Within HSEsol, RuCo2NiRh2Al6 in Pmm2 is found to have a DOS within ~0.4 eV of EF of 0.185 states/eV per atom.